Formula & Functional & Conventional cell volume (32 atoms) [Å³] \\
\hline
tetragonal pentatungsten trisilicide & DFT-r2SCAN & 457.0 \\